Simulation summary

[r²SCAN] Ga2Ir2Sc (P4/mbm): quadrupole coupling size (Ga) = 15.3 MHz, highest NQR line (Ga) = 8.65 MHz